Simulation summary

With r2SCAN with HSE06 band edges, we obtain for Al_{Zn} in tetragonal Zn3BeS4 (I-42m) (site 4d at 0 0.5 0.25) (remark: further charges may be stable) a (1+/1−) transition level above the valence band of 3.57 eV and a (1+/1−) transition level below the conduction band of 0.43 eV. With HSE06 hybrid DFT, we obtain for H_{i} in chalcopyrite ZnSiSb2 a (1+/1−) transition level above the valence band of 0.39 eV and a (1+/1−) transition level below the conduction band of 0.78 eV. Calculations on S_{i} in cubic spinel AgIn5S8 (F-43m) with DD-RSH-CAM yield a (4+/3+) transition level above the valence band of 0.20 eV, a (4+/3+) transition level below the conduction band of 1.08 eV, a (1+/0) donor level above the valence band of 0.69 eV and a (1+/0) donor level below the conduction band of 0.59 eV. Calculations on Pt_{Na} in cubic Na2PtH6 (Fm-3m) with r2SCAN with HSE06 band edges yield a (1−/2−) double acceptor level above the valence band of 4.38 eV and a (1−/2−) double acceptor level below the conduction band of 0.22 eV. With r2SCAN with HSE06 band edges, we obtain for P_{Si} in triclinic Ca2ZrTiSi2O10 (P-1) (remark: further charges may be stable) a (1+/0) donor level above the valence band of 3.85 eV and a (1+/0) donor level below the conduction band of 1.17 eV. Calculations on interstitial Y in Y3IrO6 (R-3) with r2SCAN with HSE06 band edges yield a (0/1−) acceptor level above the valence band of 1.49 eV and a (0/1−) acceptor level below the conduction band of 2.36 eV. With PBE0, we obtain for Ca on Al's site next to Zr on Al's site in wurtzite AlN (P63mc) (remark: at or just beyond a band edge in HSE06) a (1−/2−) double acceptor level above the valence band of 6.00 eV and a (1−/2−) double acceptor level below the conduction band of 0.32 eV. Calculations on F_{O} in rhombohedral RbTmO2 (R-3m) with HSE06 hybrid DFT (remark: further charges may be stable; 4f levels left out) yield a (1+/0) donor level above the valence band of 5.12 eV and a (1+/0) donor level below the conduction band of 0.04 eV. With r2SCAN with HSE06 band edges, we obtain for V_{Sn} in tetragonal Be2SnGeP4 (I-4) a (1+/0) donor level above the valence band of 0.49 eV and a (1+/0) donor level below the conduction band of 1.14 eV. With r2SCAN meta-GGA, we obtain for C_{O} in monoclinic zirconia (P2_1/c) a (3+/2−) transition level above the valence band of 2.20 eV. Calculations on Ta_{Nb} in a-O71.43Nb28.57 (mean over sites) with HSE06 hybrid DFT (remark: this method failed its lab check; a learned potential made the glass) yield a (1+/0) donor level above the valence band of 0.95 eV and a (1+/0) donor level below the conduction band of 3.37 eV. With HSE06 hybrid DFT, we obtain for S_{O} in a-O60Y40 (mean over sites) (remark: this method failed its lab check; a learned potential made the glass) a (2+/1+) double donor level above the valence band of 2.44 eV, a (2+/1+) double donor level below the conduction band of 2.72 eV, a (1+/0) donor level above the valence band of 0.98 eV, a (1+/0) donor level below the conduction band of 4.18 eV, a (2+/0) transition level above the valence band of 1.71 eV and a (2+/0) transition level below the conduction band of 3.45 eV.